DFT (r2SCAN) predicts that Pt6Ca2As [#12] has a resistivity times mean free path along worst axis of 20.6 ×10⁻¹⁶ Ω m².

DFT (r2SCAN) predicts that SnPt2Mg6 [#71] has a resistivity times mean free path along worst axis of 22.9 ×10⁻¹⁶ Ω m².